Calculated properties

tetragonal CdCs2I6Sn (No. 83)
functional: HSE06@PBE
computed smallest direct gap: 2.070 eV